Simulation summary

| Crystal | Space group | Case | Method | Remark | Result |
|---|---|---|---|---|---|
| silicon | - | aluminum–nitrogen defect pair (Al_Si–N_Si) | DFT-HSE06 | - | total magnetic moment in charge state 0 0 Bohr magnetons; total magnetic moment in charge state -1 1 Bohr magnetons |
| cubic boron arsenide | F-43m, No. 216 | carbon–vacancy defect pair (C_As–V_As) | DFT-HSE06 | C_As–v_As(-1) can rearrange into a lower defect | total magnetic moment in charge state -1 1 Bohr magnetons |
| zinc-blende GaAs | F-43m | Ga on As's site next to N on As's site | DFT-HSE06 | - | total magnetic moment in charge state +1 1 Bohr magnetons; total magnetic moment in charge state -1 1 Bohr magnetons; total magnetic moment in charge state -2 0 Bohr magnetons |
| monoclinic hafnia | P21/c, No. 14 | scandium–scandium defect pair (Sc_Hf–Sc_Hf) | DFT-HSE06 | - | total magnetic moment in charge state 0 0 Bohr magnetons; total magnetic moment in charge state -2 0 Bohr magnetons |
| HfZrO4 | Pc | La on Zr's site next to Mg on Hf's site, an ordered alloy | DFT-HSE06 | the host may rearrange around La_Zr–Mg_Hf(0) | total magnetic moment in charge state 0 1 Bohr magnetons |
| θ-aluminum oxide | - | hafnium–vacancy defect pair (Hf_Al–V_Al) | DFT-HSE06 | another spin is within 0.1 eV | total magnetic moment in charge state +1 3 Bohr magnetons; total magnetic moment in charge state 0 2 Bohr magnetons |
| wurtzite ZnO | P63mc | Ag on Zn's site | DFT-HSE06 | - | total magnetic moment in charge state +1 2 Bohr magnetons; total magnetic moment in charge state 0 1 Bohr magnetons; total magnetic moment in charge state -1 0 Bohr magnetons |